DFT results

HSE06+SOC run on CaTiO3 in Imma, holes finished: Seebeck coefficient α for a doping density of 1e+18/cm³ at 900 K = 805 uV/K, Seebeck coefficient α for a doping density of 1e+19/cm³ at 900 K = 607 uV/K, Seebeck coefficient α for a doping density of 1e+20/cm³ at 900 K = 410 uV/K, Seebeck coefficient α for a doping density of 1e+21/cm³ at 900 K = 226 uV/K
r²SCAN+SOC run on lithium tantalum niobium oxide Li2TaNbO6 in R3, No. 146, electron transport finished: Seebeck coefficient α for a doping density of 1e+18/cm³ at 900 K = -840 uV/K, Seebeck coefficient α for a doping density of 1e+19/cm³ at 900 K = -642 uV/K, Seebeck coefficient α for a doping density of 1e+20/cm³ at 900 K = -443 uV/K, Seebeck coefficient α for a doping density of 1e+21/cm³ at 900 K = -246 uV/K
HSE06+SOC run on Ba2GaTaO6 in Fm-3m, holes finished: Seebeck coefficient α for a doping density of 1e+18/cm³ at 900 K = 858 uV/K, Seebeck coefficient α for a doping density of 1e+19/cm³ at 900 K = 660 uV/K, Seebeck coefficient α for a doping density of 1e+20/cm³ at 900 K = 462 uV/K, Seebeck coefficient α for a doping density of 1e+21/cm³ at 900 K = 265 uV/K
r²SCAN+SOC run on α-Bi2O3 in P21/c, holes finished: Seebeck coefficient α for a doping density of 1e+18/cm³ at 900 K = 762 uV/K, Seebeck coefficient α for a doping density of 1e+19/cm³ at 900 K = 564 uV/K, Seebeck coefficient α for a doping density of 1e+20/cm³ at 900 K = 367 uV/K, Seebeck coefficient α for a doping density of 1e+21/cm³ at 900 K = 185 uV/K
HSE06+SOC run on C2H3CuN4S in P21/c, holes (remark: The holes are so heavy that they may hop rather than move in bands, which the calculation assumes) finished: Seebeck coefficient α for a doping density of 1e+18/cm³ at 900 K = 826 uV/K, Seebeck coefficient α for a doping density of 1e+19/cm³ at 900 K = 628 uV/K, Seebeck coefficient α for a doping density of 1e+20/cm³ at 900 K = 429 uV/K, Seebeck coefficient α for a doping density of 1e+21/cm³ at 900 K = 229 uV/K
r²SCAN+SOC run on α-PbF2 in Pnma, electrons finished: Seebeck coefficient α for a doping density of 1e+18/cm³ at 900 K = -771 uV/K, Seebeck coefficient α for a doping density of 1e+19/cm³ at 900 K = -573 uV/K, Seebeck coefficient α for a doping density of 1e+20/cm³ at 900 K = -378 uV/K, Seebeck coefficient α for a doping density of 1e+21/cm³ at 900 K = -199 uV/K
r²SCAN+SOC run on beta-Ga2O3, p-type transport finished: Seebeck coefficient α for a doping density of 1e+18/cm³ at 900 K = 857 uV/K, Seebeck coefficient α for a doping density of 1e+19/cm³ at 900 K = 658 uV/K, Seebeck coefficient α for a doping density of 1e+20/cm³ at 900 K = 460 uV/K, Seebeck coefficient α for a doping density of 1e+21/cm³ at 900 K = 261 uV/K
r²SCAN+SOC run on ordered Hg0.5Zn0.5Se in Cm, No. 8, electron transport (remark: The undoped crystal's own electrons and holes change the coefficient by 10 μV/K or more up to 10¹⁸ per cm³ at 900 K, and the second set's often at heavier doping and lower temperature too. Those values hang on the gap, and on giving electrons and holes the same relaxation time. r2SCAN usually makes a gap too narrow. HSE06 gives these bands a gap of 0.84 eV) finished: Seebeck coefficient α for a doping density of 1e+18/cm³ at 900 K = -175 uV/K, Seebeck coefficient α for a doping density of 1e+19/cm³ at 900 K = -129 uV/K